crystal, space group, method, remark, result
MnPd2PtO6, #65, r²SCAN, -, density of states N(E) averaged over approximately E_F ± 0.4 eV 0.367 states/eV per atom; spin polarization P close to the Fermi level 3.36 %; highest phonon frequency at q = 0 for the cell used in the calculation 710.9 cm⁻¹; largest local magnetic moment (spin contribution) 4.144 μB
amorphous Ga0.6Pr0.4O0.91N0.39 on GaN, -, r2SCAN with hybrid band edges, a learned potential made the glass; 4f levels left out, hole barrier height 0.022 eV
Cd(SH)Br, #186, r2SCAN+rVV10, -, formation energy from the elements -0.64 eV per atom
Y4PtGa12, #229, r²SCAN, without LO-TO splitting, ω_max(Γ) 214 cm⁻¹